DFT results

With r²SCAN, we obtain for Li3PSe4 (I-42m) a unit cell volume of 368.3 Å³ and a number of atoms in the cell of 16.
Calculations on Ag2PdO2 (Immm) with r2SCAN+D4 yield a unit cell volume (10 atoms) of 134.2 Å³ and a volume per atom of 13.42 Å³.
With HSE12s, we obtain for W4NiGaC2 (P-6m2) a cell volume of 101.9 Å³ and a number of atoms in the cell of 8.
With r2SCAN+U, we obtain for FePdO2 (R-3m) a unit cell volume (hexagonal axes) of 140.9 Å³ and a number of atoms in the cell of 12.
Calculations on GaAlAsSb (Pmm2) with SevenNet-0 (machine-learned potential) yield a volume of the conventional unit cell of 106.9 Å³ and a number of formula units Z of 1.
With SevenNet-l3i5 (machine-learned potential), we obtain for Zr2CN (C2/c) a unit cell volume of 408.2 Å³, a number of formula units Z of 8 and a volume per atom of 12.76 Å³.
With r²SCAN, we obtain for Ag3Zn3In (I4mm) a unit cell volume (14 atoms) of 234.6 Å³.
With PBE+U, we obtain for perovskite KCoF3 (Pm-3m) a unit-cell volume (Z = 1) of 70.80 Å³ and a volume per atom of 14.16 Å³.
With PBEsol, we obtain for AgIn2SnBi (P3m1) a cell volume of 134.1 Å³ and a number of atoms in the cell of 5.
Calculations on CoMn (P-6m2) with PBEsol (remark: doubtful) yield a cell volume V of 19.97 Å³ and a number of formula units Z of 1.
With PET-OMAD-S (machine-learned potential), we obtain for Nb2VW9 (Immm) a unit cell volume (24 atoms) of 378.0 Å³.
Calculations on RbRu2GeAs (I4mm) with r²SCAN yield a volume of the unit cell (10 atoms) of 231.7 Å³ and a volume per atom of 23.17 Å³.
With r2SCANh, we obtain for SnGeS3 (P2_1/c) a unit cell volume (Z = 4) of 536.4 Å³.
Calculations on CsHfON (Pca2_1) with r²SCAN yield a unit cell volume of 345.0 Å³, a number of formula units Z of 4 and a volume per atom of 21.56 Å³.
With r²SCAN, we obtain for TiNbRu2 (C2/m) a cell volume of 120.9 Å³, a number of formula units Z of 2 and a volume per atom of 15.11 Å³.
With HSEsol, we obtain for Li6Mg6In6Te17Se (P1) a cell volume V of 1158 Å³ and a number of atoms in the cell of 36.